Calculated properties

[PBEsol] Al2Ga4N2P3As (P1): mixing enthalpy with respect to Cm Ga6N2P3As and Cm Al6N2P3As = 25.83 meV per atom